DFT results

crystal & space group & theory & unit-cell volume (Z = 4) [Å³] \\
\hline
half-Heusler MgPdSb & F-43m & r2SCAN & 249.4 \\